formula; space group; system; method; remark; result
Zr2TiCo6Sn3 intermetallic; Immm, orthorhombic; -; GGA-PBEsol; -; total magnetic moment per atom 0.5 μB/atom
amorphous HfSiO4; -; Ti on Si's site; HSE06 hybrid DFT; "this method failed its lab check; a learned potential made the glass"; "standard deviation of the thermodynamic transition level ε(0/-1) with respect to the VBM, over sites 0.44 eV; standard deviation of the thermodynamic transition level ε(-1/-2) with respect to the VBM, over sites 0.65 eV; standard deviation of the thermodynamic transition level ε(0/-2) with respect to the VBM, over sites 0.28 eV"
calcium cobalt niobium oxide Ca2CoNb2O8; C2/c, monoclinic; -; r2SCAN+U; -; "spin splitting between the valence band edges 0.20 eV; energy of the other spin channel's band edge above the conduction band minimum 0.24 eV"
sodium niobium oxide Na3NbO4; C2/m, monoclinic; -; Boltzmann equation in r2SCAN; -; "fraction of the phonon thermal conductivity carried by interband tunneling at room temperature (r2SCAN BTE) 27.23 %; κL,max/κL,min at room temperature (r2SCAN, BTE) 1.33; worst-direction phonon thermal conductivity kph at room temperature (Boltzmann transport, r2SCAN) 1.70 W m-1 K-1; r2SCAN BTE mode-averaged phonon linewidth normalized by frequency at room temperature 3.50 %; r²SCAN-calculated mean κph at room temperature 2.03 W m-1 K-1"
cubic pyrochlore Sc2Ge2O7; -; holes; HSE06 with spin–orbit coupling; -; "thermoelectric power at 900 K and a carrier density of 1e+18 cm⁻³ 861 uV/K; thermoelectric power at 900 K and a carrier density of 1e+19 cm⁻³ 662 uV/K; thermoelectric power at 900 K and a carrier density of 1e+20 cm⁻³ 464 uV/K; thermoelectric power at 900 K and a carrier density of 1e+21 cm⁻³ 265 uV/K"
Y7Mg2Co2 intermetallic; Imm2, orthorhombic; -; r2SCAN meta-GGA; metallic, and in good metals electrons carry most of the heat; "bulk modulus divided by modulus of rigidity 2.33; vl 3.98 km s⁻¹; transverse sound velocity 2.08 km s⁻¹; mean acoustic wave velocity 2.32 km s⁻¹; Debye temperature (ΘD) 229 K; κL,min 0.50 W m-1 K-1"
strontium magnesium carbide SrMgC4; C2/m, monoclinic; -; r2SCAN+D4; -; harmonic mean of the directional hole effective masses 1.979 m0
HfFe4Ir; F-43m; -; r2SCAN meta-GGA; -; "reflectance at a wavelength of 450 nm 54 %; reflectance at a wavelength of 550 nm 60 %; reflectance at a wavelength of 633 nm 63 %; reflectance at a wavelength of 650 nm 63 %"
Mg6Zn2Sn intermetallic; Immm, orthorhombic; -; r2SCAN meta-GGA; -; ΔHf -0.1 eV/atom
La3Cu2Ga4 intermetallic; Cm, monoclinic; -; r2SCAN meta-GGA; -; "Drude plasma frequency 2.13 eV; vF,rms 2.77 ×10⁵ m/s; product of resistivity and mean free path 35.5 ×10⁻¹⁶ Ω m²; smallest principal plasma frequency 1.89 eV; plasma frequency along the direction where it is highest 2.30 eV; product of resistivity and electron mean free path along the most favourable axis 31.0 ×10⁻¹⁶ Ω m²"
alpha-Al2O3; -; phosphorus-for-aluminum substitution; DD-RSH-CAM; further charges may be stable; "transition level ε(2+/0) measured from the VBM 6.15 eV; transition level ε(2+/0) measured down from the CBM 3.90 eV; transition level ε(0/2-) measured from the VBM 7.56 eV; transition level ε(0/2-) measured down from the CBM 2.49 eV; transition level ε(2-/3-) measured from the VBM 8.36 eV; transition level ε(2-/3-) measured down from the CBM 1.70 eV"
hafnium telluride HfTe; P-6m2, hexagonal; -; r2SCAN meta-GGA; -; ΔHf -0.8 eV/atom